Calculated properties

Calculations on LaSbO<sub>2</sub>Se (space group Cmcm, orthorhombic) with DFT (r2SCAN) yield a field gradient Vzz (Se) of 1.89 ×10²¹ V/m² and a field gradient's asymmetry (Se) of 0.64.
Calculations on Sn<sub>4</sub>PbSeTe<sub>4</sub> (space group Cm, monoclinic) with DFT (r2SCAN) yield a density of 6.513 g/cm³, a mean distance to the nearest neighbour of 2.993 Å, a lattice constant a of 15.20 Å, a lattice constant b of 4.473 Å, a lattice constant c of 10.94 Å and a β of the conventional cell of 119.4 °.
With r²SCAN+rVV10 shifted to the HSE06 gap, we obtain for BiF5 (space group C2/c) a refractive index at 589 nm (along c) of 1.61, a refractive index at 589 nm (along b) of 1.68 and a refractive index at 589 nm (perpendicular to the bc plane) of 1.71.
With DFT (r2SCAN), we obtain for Zr3ZnAl3 (space group C2/m) a mean interband ε2 from 800 to 2500 nm of 23.
Calculations on Nb<sub>3</sub>VW<sub>4</sub> (space group P4/mmm, tetragonal) with DFT (r2SCAN) yield a plasma frequency of 7.48 eV, a rms Fermi velocity of 7.28 ×10⁵ m/s, a resistivity times mean free path of 7.12 ×10⁻¹⁶ Ω m², a lowest plasma frequency of 6.67 eV, a highest plasma frequency of 7.86 eV and a resistivity times mean free path along best axis of 6.39 ×10⁻¹⁶ Ω m².
With DFT (r2SCAN), we obtain for MgInAlS<sub>4</sub> (space group I-4, tetragonal) a r2SCAN gap without the coupling of 2.99 eV.
With DFT (r2SCAN), we obtain for monoclinic wolframite scandium niobate a magnetic moment of 0.00 μB/atom.
With DFT (r2SCAN), we obtain for Zr<sub>6</sub>CuAl (space group I4/mmm, tetragonal) a volume of 21.0 Å³/atom.
Calculations on Li<sub>2</sub>Sn<sub>3</sub>(P<sub>2</sub>O<sub>7</sub>)<sub>2</sub> (space group P-1, triclinic) with DFT (r2SCAN) yield an energy above hull of 63 meV/atom, a cohesive energy of 5.01 eV/atom, a density of 3.69 g/cm³ and a formation energy with spin-orbit coupling of -2.130 eV/atom.
With r²SCAN, with independent particles, we obtain for Sc<sub>3</sub>Ru<sub>4</sub>In (space group Im-3m, cubic) (gap: HSE06, wavelength: 365, period: 100, width: 30, height: 150) a film's refractive index n at 365 nm of 3.55 and a film's extinction coefficient k at 365 nm of 2.61.
With WC, we obtain for Mo<sub>3</sub>Au<sub>2</sub> (space group I4/mmm, tetragonal) (remark: doubtful: it includes the strain energy of another functional's geometry) a formation energy of 0.17 eV/atom.
Calculations on Sr<sub>4</sub>La<sub>2</sub>Bi<sub>2</sub>Zn<sub>3</sub>NiTa<sub>4</sub>O<sub>24</sub> (space group P-1, triclinic) with hybrid DFT (HSE06) yield a calculated band gap of 4.69 eV.
With r²SCAN+rVV10, we obtain for Sn (100) on top of VB<sub>2</sub> (10-11) a work of separation of 1.61 J/m², a shortest distance across of 2.36 Å and a contact potential of -0.718 eV.
With r²SCAN + spin-orbit coupling, we obtain for HgGaAlSe<sub>2</sub>S<sub>2</sub> (space group C2, monoclinic) a valence spin splitting of 0.00 meV, a valence spin splitting coefficient α of 0.25 eV Å, a conduction spin splitting of 0.00 meV and a conduction spin splitting coefficient α of 0.21 eV Å.
Calculations on BaMnP<sub>2</sub>S<sub>8</sub> (space group P-3, trigonal) with DFT (r2SCAN) yield a volume of 21.6 Å³/atom.
With DFT (r2SCAN), we obtain for Pb<sub>4</sub>MgTeSe<sub>4</sub> (space group I4/m, tetragonal) (at the lattice parameters of Pb<sub>4</sub>CdTeSe<sub>4</sub>) a lowest optical phonon at the zone centre (negative if imaginary) of 19.30 cm⁻¹.